{"formula": "cubic RhInSn", "sg": "F-43m", "xc": "r²SCAN", "plasma frequency [eV]": 7.23, "square root of the mean-square Fermi velocity [×10⁵ m/s]": 9.40, "ρλ [×10⁻¹⁶ Ω m²]": 8.98}
{"formula": "LaPd8P2", "sg": "C2/m", "xc": "r²SCAN", "plasma frequency [eV]": 3.27, "square root of the mean-square Fermi velocity [×10⁵ m/s]": 4.12, "ρλ [×10⁻¹⁶ Ω m²]": 20.2, "ωp,min [eV]": 2.90, "highest plasma frequency ωp in any direction [eV]": 3.64, "best-axis ρλ [×10⁻¹⁶ Ω m²]": 16.9}
{"formula": "Nb2MnFe5B2", "sg": "P4/mbm", "xc": "r²SCAN", "plasma frequency [eV]": 2.73, "square root of the mean-square Fermi velocity [×10⁵ m/s]": 2.16, "ρλ [×10⁻¹⁶ Ω m²]": 16.6, "ωp,min [eV]": 2.14, "highest plasma frequency ωp in any direction [eV]": 3.65, "best-axis ρλ [×10⁻¹⁶ Ω m²]": 11.4}
{"formula": "cubic Ru2InSn", "sg": "Fm-3m", "xc": "r²SCAN", "plasma frequency [eV]": 5.79, "square root of the mean-square Fermi velocity [×10⁵ m/s]": 8.13, "ρλ [×10⁻¹⁶ Ω m²]": 12.1}
{"formula": "monoclinic CoPtS4", "sg": "P2/m", "xc": "r2SCAN+rVV10", "plasma frequency [eV]": 3.22, "square root of the mean-square Fermi velocity [×10⁵ m/s]": 5.12, "ρλ [×10⁻¹⁶ Ω m²]": 25.5, "ωp,min [eV]": 2.46, "highest plasma frequency ωp in any direction [eV]": 3.64, "best-axis ρλ [×10⁻¹⁶ Ω m²]": 20.7}
{"formula": "orthorhombic CuAu5", "sg": "Amm2", "xc": "r²SCAN", "plasma frequency [eV]": 8.16, "square root of the mean-square Fermi velocity [×10⁵ m/s]": 12.2, "ρλ [×10⁻¹⁶ Ω m²]": 9.18, "ωp,min [eV]": 7.79, "highest plasma frequency ωp in any direction [eV]": 8.41, "best-axis ρλ [×10⁻¹⁶ Ω m²]": 8.56}
{"formula": "monoclinic Y4AgTe2Se", "sg": "P2/m", "xc": "r2SCAN+rVV10", "plasma frequency [eV]": 2.74, "square root of the mean-square Fermi velocity [×10⁵ m/s]": 3.75, "ρλ [×10⁻¹⁶ Ω m²]": 26.4, "ωp,min [eV]": 2.35, "highest plasma frequency ωp in any direction [eV]": 3.00, "best-axis ρλ [×10⁻¹⁶ Ω m²]": 22.0}
{"formula": "monoclinic BaLa5P6", "sg": "C2/m", "xc": "r2SCAN+rVV10", "plasma frequency [eV]": 2.47, "square root of the mean-square Fermi velocity [×10⁵ m/s]": 3.13, "ρλ [×10⁻¹⁶ Ω m²]": 27.5, "ωp,min [eV]": 2.36, "highest plasma frequency ωp in any direction [eV]": 2.57, "best-axis ρλ [×10⁻¹⁶ Ω m²]": 25.3}